Si$_{2}$Ge$_{3}$C in Imm2, no. 44, +1% biaxial strain in the (001) plane by GFN1-xTB (tight binding) → volume 19.7 Å³/atom
YS–Si (110) interface by r2SCAN with HSE06 band edges (remark: this method failed its lab check) → electron barrier 0.76 eV, hole barrier 0.35 eV
V$_{7}$(PO$_{4}$)$_{6}$ in P-1, no. 2 by r2SCAN+U shifted to the HSE06 gap → theoretical onset above band gap 0.00 eV, onset of direct absorption at 10 per μm 1.40 eV, direct absorption at 589 nm 2.2 per μm, efficiency of an ideal solar cell 0.5 μm thick by direct absorption 26.3 %
Na$_{3}$CuSb$_{3}$ in C2/m, no. 12 by r2SCAN+rVV10 → resistivity times mean free path along worst axis 75.8 ×10⁻¹⁶ Ω m²
Ba$_{2}$PbUO$_{6}$ in Fm-3m, no. 225, holes by HSE06 + spin-orbit coupling → Seebeck coefficient at 600 K (doping 1e+18 per cm³) 785 μV/K, Seebeck coefficient at 600 K (doping 1e+19 per cm³) 587 μV/K, Seebeck coefficient at 600 K (doping 1e+20 per cm³) 389 μV/K, Seebeck coefficient at 600 K (doping 1e+21 per cm³) 194 μV/K
RbGa(SeO4)2 in P321 by r2SCAN+rVV10 → density 4.07 g/cm³, energy above competing phases 63 meV/atom, cohesive energy 3.89 eV/atom
Ag$_{2}$FeI$_{4}$ in I-42m, no. 121 by r2SCAN+U+rVV10 shifted to the HSE06 gap → onset of direct absorption at 1 per μm 3.02 eV, theoretical onset above band gap 0.16 eV, onset of direct absorption at 10 per μm 3.47 eV, direct absorption at 589 nm 0.00 per μm, efficiency of an ideal solar cell 0.5 μm thick by direct absorption 4.3 %
BaSrB$_{12}$ in Fm-3m, no. 225 by r2SCAN meta-GGA (remark: metallic, and in good metals electrons carry most of the heat) → bulk over shear modulus 1.16, longitudinal sound speed 9.14 km/s, transverse sound speed 5.79 km/s, mean sound speed 6.37 km/s, Debye temperature 857 K, minimum lattice thermal conductivity 2.4 W/(m K)